Q: What does DFT-r2SCAN give for Ag6Au5In (space group Immm)?
A: The absorption of a small sphere in water (400 to 700 nm) is 32 μm²/μm³ and the absorption of a small sphere in water (700 to 1350 nm) is 1.2 μm²/μm³.

Q: What does r2SCAN with spin–orbit coupling give for AgCrSe$_{2}$ (silver chromium diselenide) (space group R$\bar{3}$m, rhombohedral)?
A: The magnetic anisotropy constant is -0.27 MJ/m³ and the magnetic anisotropy energy is -0.16 meV per magnetic atom.

Task: estimate the SG4 result for NiPd3Au3Al (space group C222) (remark: doubtful).
Answer: density of states within about 0.4 eV of the Fermi level 0.546 states/eV per atom

Task: estimate the DFT-r2SCAN result for MgRhIr$_{2}$B (space group P4/mmm, tetragonal).
Answer: field gradient Vzz (B) 0.36 ×10²¹ V/m², field gradient's asymmetry (B) 0.00, quadrupole coupling size (B) 0.356 MHz and highest NQR line (B) 0.178 MHz

Task: estimate the DFT-r2SCAN result for the (10-10) surface of CaAl9ZrO15(BO3) (space group P63/m) (ending in 2 O over O and 3 O, from the bulk band edges).
Answer: surface electron affinity 2.7 eV

Q: What does DFT-r2SCAN give for Ag$_{3}$SnF$_{7}$ (space group Cm, monoclinic) (remark: signs depend on the cell's orientation)?
A: The electrons' part of the Pockels coefficient (r11) is 2.31 pm/V, the electrons' part of the Pockels coefficient (r51) is -1.58 pm/V, the electrons' part of the Pockels coefficient (r23) is -0.56 pm/V, the electrons' part of the Pockels coefficient (r42) is -0.56 pm/V, the electrons' part of the Pockels coefficient (r21) is 0.58 pm/V and the electrons' part of the Pockels coefficient (r62) is 0.58 pm/V.

Q: What does DFT-r2SCAN give for the (111) facet of Lu$_{2}$Ti$_{2}$O$_{7}$ (lutetium titanate) (space group C2/m, monoclinic) (O-terminated, with O and Lu beneath)?
A: The tensile surface stress averaged over directions is 0.2 N/m.

Q: What does r2SCAN shifted to the HSE06 gap give for Ga(SO4)F (space group C2/c)?
A: The refractive index at long wavelengths is 1.63, the electronic permittivity is 2.64, the refractive index at 589 nm is 1.64, the birefringence at long wavelengths is 0.017, the birefringence at 589 nm is 0.019 and the Abbe number is 82.

Q: What does DFT-r2SCAN give for Ni8SbP2 (space group C2/m)?
A: The permittivity at 633 nm (ε1) is -1.6 and the permittivity at 633 nm (ε2) is 16.

Q: What does DFT-PBEsol give for akimotoite (MgSiO3) (space group R-3)?
A: The energy of formation is -2.8 eV per atom.
In the lab, it shows a formation enthalpy of -1486.6 kJ/mol, or -3.0815 eV/atom (ilmenite, 298 K).

Task: estimate the r2SCAN+rVV10 result for CdGaSbTe (space group R3m, rhombohedral).
Answer: bulk modulus 48 GPa

Task: estimate the DFT-HSE06 result for Ag diffusing interstitially in polar orthorhombic hafnium oxide (neutral charge state, unpaired electrons: 1).
Answer: migration barrier (along [0 0 1]) 1.20 eV